DFT results

Pnnm PtGe2(010) on R-3m CuFeO2(01-12) was studied in r2SCAN+rVV10 (remark: this method failed a lab check: work of separation), where its work of separation equals 1.40 J/m².
cubic PbTiO$_{3}$(100) with a cubic NaF(100) overlayer was studied in r2SCAN+rVV10, where its work of separation equals 0.650 J/m², its shortest distance across equals 2.12 Å and its interface dipole equals -1.16 eV.
Within r2SCAN+rVV10, fcc Au(111) with a C15 MgCu$_{2}$(111) overlayer is found to have a work of separation of 3.04 J/m², a shortest distance across of 2.64 Å and a contact potential of -0.792 eV.
fcc Au(111) with a tetragonal MoO$_{2}$(101) overlayer was studied in r2SCAN+rVV10, where its work of separation equals 1.29 J/m² and its shortest distance across equals 2.59 Å.
orthorhombic PbO(100) with an orthorhombic SrSi$_{6}$N$_{8}$(010) overlayer was studied in r2SCAN+rVV10, where its work of separation equals 0.31 J/m², its shortest distance across equals 3.11 Å and its interface dipole equals 0.44 eV.
Within r2SCAN+rVV10, triclinic CaGe$_{2}$O$_{5}$(10-1) with a trigonal Hf$_{2}$N$_{2}$S(01-11) overlayer is found to have a work of separation of 1.69 J/m², a shortest distance across of 1.82 Å and an interface dipole of -0.577 eV.
L21 Co$_{2}$MnSn(111) with a body-centered tetragonal In(101) overlayer was studied in r2SCAN+rVV10, where its work of separation equals 3.27 J/m², its shortest distance across equals 2.57 Å and its contact potential equals -0.157 eV.
cubic HfN(100) with a Td-TaIrTe$_{4}$(001) overlayer was studied in r2SCAN+rVV10, where its work of separation equals 1.25 J/m², its shortest distance across equals 2.88 Å and its contact potential equals 2.29 eV.
Within r2SCAN+rVV10, monoclinic Y$_{2}$SiO$_{5}$(10-1) with a tetragonal HgCdTe$_{2}$(001) [zincblende (100)] overlayer is found to have a work of separation of 0.43 J/m², a shortest distance across of 2.53 Å and an interface dipole of -0.58 eV.
Os(0001)/C-terminated WC(0001) was studied in r2SCAN+rVV10, where its work of separation equals 6.42 J/m², its work of adhesion (at most twice the metal's surface energy) equals 6.42 J/m², its contact angle equals 40.3 degrees and its spacing equals 1.46 Å.
Cu(111)/YVO$_{4}$(100) was studied in r2SCAN+rVV10 (remark: this method failed a lab check: a work of adhesion's change between two substrates), where its work of separation equals 0.72 J/m², its work of adhesion (at most twice the metal's surface energy) equals 0.72 J/m² and its contact angle equals 128 degrees.
Within r2SCAN+rVV10, Pt$_{3}$Sn(111)/β-gallia-type Ga$_{2}$O$_{3}$(100) (remark: this method failed a lab check: a work of adhesion's change between two substrates) is found to have a work of separation of 0.75 J/m², a work of adhesion (at most twice the metal's surface energy) of 0.75 J/m² and a contact angle of 124 degrees.
cubic Y$_{3}$Al$_{5}$O$_{12}$(100) with a tetragonal ZnGa$_{2}$Te$_{4}$(100) overlayer was studied in r2SCAN+rVV10, where its work of separation equals 0.57 J/m², its shortest distance across equals 1.76 Å and its interface dipole equals 0.39 eV.
cubic ZrO$_{2}$(110) with a TiO$_{2}$(110) (P4$_{2}$/mnm) overlayer was studied in r2SCAN+rVV10, where its work of separation equals 1.42 J/m², its shortest distance across equals 1.73 Å and its interface dipole equals 1.80 eV.
Within r2SCAN+rVV10, Cmcm ZrSi2(021) on P63/mmc Be(10-10) is found to have a work of separation of 2.33 J/m², a shortest distance across of 2.10 Å and a contact potential of 0.27 eV.
Within r2SCAN+rVV10, R-3m RbLaO2(0001) on Fm-3m BaF2(111) is found to have a work of separation of 0.157 J/m², a shortest distance across of 2.99 Å and an interface dipole of 0.000912 eV.
cubic PrN(100) with a rhombohedral CaCN$_{2}$(01-12) overlayer was studied in r2SCAN+rVV10, where its work of separation equals 0.899 J/m², its shortest distance across equals 2.63 Å and its interface dipole equals -0.166 eV.
orthorhombic FeP$_{2}$(010) with a B2 TiTc(110) overlayer was studied in r2SCAN+rVV10 (remark: this method failed a lab check: work of separation), where its work of separation equals 3.76 J/m².
Within r2SCAN+rVV10, tetragonal FeGa$_{3}$(001) with a cubic Ir(100) overlayer (remark: this method failed a lab check: work of separation) is found to have a work of separation of 4.57 J/m².
Within r2SCAN+rVV10, trigonal La$_{2}$O$_{3}$(0001) with a TiO$_{2}$(101) (I4$_{1}$/amd) overlayer is found to have a work of separation of 1.71 J/m², a shortest distance across of 1.82 Å and an interface dipole of 1.66 eV.
Within r2SCAN+rVV10, Be(0001)/MoSi$_{2}$(001) is found to have a work of separation of 2.47 J/m², a work of adhesion (at most twice the metal's surface energy) of 2.47 J/m², a contact angle of 76 degrees and a spacing of 1.93 Å.
cubic CdTe(100) with a cubic AlP(110) overlayer, fit 2 was studied in r2SCAN+rVV10, where its work of separation equals 0.437 J/m², its shortest distance across equals 2.54 Å and its interface dipole equals 0.432 eV.
Within r2SCAN+rVV10, Fm-3m Co2FeAl(111) on Pnma ZrPtGe(001) is found to have a work of separation of 4.69 J/m², a shortest distance across of 2.41 Å and a contact potential of -0.55 eV.
Within r2SCAN+rVV10, cubic GaAs(111)A with a trigonal Sm$_{2}$O$_{2}$S(0001) overlayer, fit 2 is found to have a work of separation of 1.42 J/m², a shortest distance across of 1.99 Å and an interface dipole of -1.11 eV.
Within r2SCAN+rVV10, tetragonal SnO$_{2}$(100) with a pyrite-type CuS$_{2}$(110) overlayer (remark: this method failed a lab check: work of separation) is found to have a work of separation of 0.740 J/m².
Within r2SCAN+rVV10, Pnma LaBO3(101) on F-43m BeS(110) is found to have a work of separation of 0.867 J/m², a shortest distance across of 1.58 Å and an interface dipole of -1.21 eV.
tetragonal HgI$_{2}$(001) with an orthorhombic TiSi(210) overlayer was studied in r2SCAN+rVV10 (remark: this method failed a lab check: work of separation), where its work of separation equals 0.68 J/m².
Fm-3m Ag(100) on Pmmn CrSBr(001) was studied in r2SCAN+rVV10 (remark: this method failed a lab check: work of separation), where its work of separation equals 0.54 J/m².
Within r2SCAN+rVV10, P63/mmc Ti3Al(0001) on P63/mmc Zr2N2S(0001) (remark: this method failed a lab check: work of separation) is found to have a work of separation of 3.43 J/m².
Within r2SCAN+rVV10, monoclinic Ir$_{4}$Si$_{5}$(001) with an α-Al(111) overlayer, fit 4 is found to have a work of separation of 2.78 J/m², a shortest distance across of 2.46 Å and a contact potential of -0.804 eV.
antifluorite K$_{2}$S(110) with an orthorhombic BaPd(010) overlayer, fit 3 was studied in r2SCAN+rVV10 (remark: this method failed a lab check: work of separation), where its work of separation equals 0.385 J/m².
Within r2SCAN+rVV10, tetragonal AlGaAs$_{2}$(100) [zincblende (110)] with a cubic SrTiO$_{3}$(110) overlayer is found to have a work of separation of 1.72 J/m², a shortest distance across of 1.81 Å and an interface dipole of -1.64 eV.